We ran DFT-PBEsol on scandium tantalate (No. 115) and found that its cell volume V is 62.54 Å³ and its number of atoms in the cell is 6. When MgHg2Se3 (No. 186) is calculated with DFT-r2SCAN, the volume of the conventional unit cell is 341.8 Å³ and the number of formula units Z is 2. When BaLaCuTe3 (No. 63) is calculated with r²SCAN+rVV10, the cell volume (24 atoms) is 793.9 Å³ and the volume per atom is 33.08 Å³. When Cs2SbF5 (I4mm) is calculated with DFT-HSE06, the unit cell volume is 402.1 Å³ and the number of atoms in the cell is 16. When ScZn2Se3F (P-6m2) is calculated with rev-vdW-DF2, the volume of the conventional unit cell (7 atoms) is 125.1 Å³. We ran PBE+U on Y2CoMnO6 (No. 14) and found that its unit cell volume (Z = 2) is 225.0 Å³ and its volume per atom is 11.25 Å³. When Rb2CdO2 (No. 14) is calculated with DFT-r2SCAN, the conventional cell volume (40 atoms) is 847.6 Å³ and the volume per atom is 21.19 Å³. We ran MACE-MPA-0 (machine-learned potential) on ZnHgS2 (No. 160) and found that its unit cell volume (hexagonal axes) is 282.1 Å³ and its number of formula units Z is 3. We ran PET-MAD-S 1.6 (machine-learned potential) on LiAg2SbCl6 (No. 146) and found that its unit cell volume (hexagonal axes) is 719.3 Å³ and its number of atoms in the cell is 30. When gold is calculated with DFT-PBEsol, the volume of the conventional unit cell (4 atoms) is 68.08 Å³. When BaThCuZnSi2 (No. 156) is calculated with DFT-PBEsol, the volume of the conventional unit cell is 135.0 Å³, the number of formula units Z is 1 and the volume per atom is 22.50 Å³. When Hf2Se4I3Br (No. 1) is calculated with BEEF-vdW, the volume of the conventional unit cell is 342.3 Å³ and the number of formula units Z is 1.